Computed values

## CaRh₃As₂ (#12)
r²SCAN results
calcium 3d density of states at the Fermi energy per eV per calcium atom: 0.16
rhodium 4d density of states at the Fermi energy per eV per rhodium atom: 0.47
arsenic 4s density of states at the Fermi energy per eV per arsenic atom: 0.019
arsenic 4p density of states at the Fermi energy per eV per arsenic atom: 0.25